First-principles data

Pt6CuGa [P4/mmm] | r2SCAN | g(EF) 0.98 per eV per atom